First-principles data

Within r2SCAN, ScMnPd2 [Fm-3m] is found to have a distance to the convex hull of 14 meV per atom, an E_coh of 4.58 eV atom⁻¹, a DOS(E_F) of 0.53 per eV per atom, an unrenormalised electronic heat capacity coefficient of 5.04 mJ/(mol K²) and a mass density of 7.91 g/cm3. amorphous Zr73Ta20Fe7 (at.%) was studied in r2SCAN (remark: a learned potential made the glass; some cells are partly ordered), where its S_vib(300 K) equals 4.90 k_B per atom and its ZPE equals 23.3 meV per atom. tetragonal Sc4AsS3 [I4/mmm] was studied in r2SCAN, where its distance to the convex hull equals 9 meV per atom, its E_coh equals 5.47 eV atom⁻¹, its DOS(E_F) equals 0.45 per eV per atom, its unrenormalised electronic heat capacity coefficient equals 8.56 mJ/(mol K²) and its mass density equals 3.95 g/cm3. tetragonal TiRh2Pt5BeSi [I4mm] was studied in a learned potential, harmonic, at constant volume, without any electrons' part, on a structure that the potential relaxed and DFT didn't, where its harmonic vibrational heat capacity at T = 298 K using a machine-learning force field (MLFF) equals 226 J/(mol K). Within r2SCAN, Rh4Zn3Si [I4/mmm] is found to have a distance to the convex hull of 12 meV per atom, an E_coh of 4.50 eV atom⁻¹, a DOS(E_F) of 0.27 per eV per atom, an unrenormalised electronic heat capacity coefficient of 5.12 mJ/(mol K²) and a mass density of 10.15 g/cm3. hexagonal Ti2NiZn3 [P6/mmm] was studied in r2SCAN, where its distance to the convex hull equals 96 meV per atom, its E_coh equals 3.31 eV atom⁻¹, its DOS(E_F) equals 0.60 per eV per atom, its unrenormalised electronic heat capacity coefficient equals 8.46 mJ/(mol K²) and its mass density equals 6.85 g/cm3. Within PBEsol, harmonic, at constant volume, orthorhombic Sc3SeS2 [Immm] is found to have a harmonic C_v(298 K) from PBEsol of 136.8 J/(mol K). orthorhombic Sr2Au6SnSi [Pmmn] was studied in r2SCAN, where its distance to the convex hull equals 44 meV per atom, its E_coh equals 3.75 eV atom⁻¹, its DOS(E_F) equals 0.36 per eV per atom, its unrenormalised electronic heat capacity coefficient equals 8.5 mJ/(mol K²), its mass density equals 10.56 g/cm3 and its energy of formation including the spin-orbit interaction equals -0.546 eV atom⁻¹. orthorhombic ZrIr6Zn5 [Cmmm] was studied in r2SCAN, where its distance to the convex hull equals 71 meV per atom, its E_coh equals 5.03 eV atom⁻¹, its DOS(E_F) equals 0.38 per eV per atom, its unrenormalised electronic heat capacity coefficient equals 10.7 mJ/(mol K²), its mass density equals 15.3 g/cm3 and its energy of formation including the spin-orbit interaction equals -0.362 eV atom⁻¹. Within r2SCAN, cubic TaCoNiGa [F-43m] is found to have a distance to the convex hull of 69 meV per atom, an E_coh of 5.36 eV atom⁻¹, a DOS(E_F) of 0.44 per eV per atom, an unrenormalised electronic heat capacity coefficient of 4.16 mJ/(mol K²), a mass density of 11.72 g/cm3 and an energy of formation including the spin-orbit interaction of -0.318 eV atom⁻¹. Within PBEsol+DMFT, tetragonal BaRhIrAl2 [I-4m2] is found to have an electronic specific-heat coefficient γ of 2.095 mJ/(mol K²). Within r2SCAN+U, triclinic AuV2O6 [P-1] is found to have a heat capacity C_v at 50 K of 32.4 J/(mol K), a heat capacity C_v at 100 K of 73.8 J/(mol K), a heat capacity C_v at 200 K of 133.2 J/(mol K), a heat capacity C_v at 298 K of 165.6 J/(mol K), a heat capacity C_v at 600 K of 204.3 J/(mol K) and a heat capacity C_v at 1000 K of 216.9 J/(mol K). Within first-order quasi-harmonic phonons in HSE06 (with r2SCAN's k-mesh correction), orthorhombic LaSi3N5 [P212121] is found to have a coefficient of linear thermal expansion α_L at room temperature, averaged over directions (HSE06 hybrid functional) of 3.9 ppm/°C, a HSE06 mean CLTE, 300 K to 1000 K of 5.2 ppm/°C, a HSE06-calculated mean Grüneisen constant at room temperature of 0.96, a thermal pressure coefficient γ_V at room temperature calculated with HSE06 of 2.02 MPa/K, a B_Reuss at room temperature from HSE06 of 172.4 GPa and a HSE06 isobaric heat capacity at room temperature of 135.9 J/(mol K). cubic La4NiZn [F-43m] was studied in r2SCAN, where its distance to the convex hull equals 22 meV per atom, its E_coh equals 3.85 eV atom⁻¹, its DOS(E_F) equals 0.85 per eV per atom, its unrenormalised electronic heat capacity coefficient equals 12.00 mJ/(mol K²) and its mass density equals 6.68 g/cm3. Within PBEsol+DMFT, tetragonal SrCuNiP2 [I-4m2] is found to have an electronic specific-heat coefficient γ of 4.465 mJ/(mol K²). Within r2SCAN, orthorhombic Sr3Ag9In2 [Immm] is found to have a distance to the convex hull of 46 meV per atom, an E_coh of 2.81 eV atom⁻¹, a DOS(E_F) of 0.45 per eV per atom, an unrenormalised electronic heat capacity coefficient of 14.7 mJ/(mol K²) and a mass density of 7.41 g/cm3.